Computed values

Crystal	Space group	Functional	Remark	Result
AlInN3Sc	Imm2	PET-OMat-S (machine-learned potential)	-	conventional cell volume 132.8 Å³; number of atoms in the cell 12; volume per atom 11.07 Å³
VSiF6	R-3	r²SCAN+U	-	volume of the unit cell (hexagonal axes) 276.5 Å³; number of formula units Z 3
PdPtTiY	F-43m	BLYP	-	volume of the conventional unit cell (Z = 4) 312.2 Å³
LaRhSn3	I4mm	PET-MAD-S 1.6 (machine-learned potential)	-	unit cell volume (10 atoms) 249.3 Å³
CuRu2	R32	PET-OMat-S (machine-learned potential)	-	cell volume (hexagonal axes, Z = 6) 239.3 Å³
Hg2MgS4Se2Zn3	Pm	HSE06	-	cell volume V 280.6 Å³; number of formula units Z 1
Ta10NbV	C2/m	PET-OMAD-S (machine-learned potential)	-	cell volume V 415.6 Å³; number of formula units Z 2
hcp scandium	P63/mmc	PET-OMAD-S (machine-learned potential)	-	conventional cell volume 47.24 Å³; number of atoms in the cell 2
AsLa5S4	I4/mmm	r²SCAN+rVV10	-	unit cell volume 521.8 Å³; number of formula units Z 2
Mo2Ru	P-3m1	r²SCAN+rVV10	-	volume of the conventional unit cell (Z = 2) 89.59 Å³
Ge2Te3	R-3m	rev-vdW-DF2	-	unit cell volume (hexagonal axes) 408.8 Å³; number of formula units Z 3; volume per atom 27.25 Å³
Al3IrTi2	P63/mmc	r2SCAN	-	unit cell volume (12 atoms) 185.9 Å³
ClF2Mn2N	Pmmm	SevenNet-0 (machine-learned potential)	not the ground state	unit cell volume 83.34 Å³; number of formula units Z 1; volume per atom 13.89 Å³
BiCsF6Zn	P312	LDA	-	cell volume V 177.6 Å³; number of atoms in the cell 9
AgAuCdGeTe4	I-4	PBEsol	-	cell volume 497.1 Å³; number of formula units Z 2
Mo4O11	P1	r²SCAN+U	-	volume of the conventional unit cell 465.9 Å³; number of formula units Z 2
Ga2TeSe	P42/mcm	PET-MAD-S 1.6 (machine-learned potential)	-	volume of the conventional unit cell (16 atoms) 426.2 Å³
Ag2LaSn	Fm-3m	r2SCAN	-	unit cell volume (Z = 4) 373.9 Å³
bismuth antimonate (BiSbO4)	Cmmm	PBE	-	cell volume V 177.0 Å³; number of atoms in the cell 12; volume per atom 14.75 Å³
Co2FeNi2Pt3	P4mm	EAM (force field)	doubtful: it relaxed to a cell whose proportions differ from the given one's by over 8%	conventional cell volume 96.80 Å³; number of atoms in the cell 8
AsNbP	C2/m	N12	-	cell volume (Z = 4) 194.5 Å³
CuKS4Sc2	Cmcm	r²SCAN+rVV10	-	unit cell volume 637.4 Å³; number of atoms in the cell 32
BrNaO4	Cmcm	PBE	-	volume of the unit cell 388.3 Å³; number of formula units Z 4; volume per atom 16.18 Å³
S2Se2Sn5Te	R3m	PBEsol	-	unit-cell volume (hexagonal axes) 782.6 Å³; number of formula units Z 3; volume per atom 26.09 Å³
Ba2CaPbTe4	P2/m	r2SCAN	-	volume of the unit cell (8 atoms) 309.9 Å³
Al4N3P	P-43m	r2SCAN	-	unit-cell volume (8 atoms) 100.5 Å³; volume per atom 12.57 Å³
AuLiLu2O2Te2	P-4m2	MACE-MPA-0 (machine-learned potential)	-	volume of the conventional unit cell (8 atoms) 155.5 Å³
Cl2OSe	P-1	r²SCAN+D4	-	cell volume (8 atoms) 199.4 Å³
Co2Fe3	Fmmm	PBEsol	-	cell volume 217.3 Å³; number of atoms in the cell 20
K2MoO2S2	C2/c	r2SCAN	-	cell volume (28 atoms) 656.3 Å³
K2Sb2Se6Zr	C2/m	r²SCAN+rVV10	-	cell volume 656.3 Å³; number of formula units Z 2
MnSe4Zn3	P-43m	r2SCAN	-	unit cell volume (Z = 1) 187.1 Å³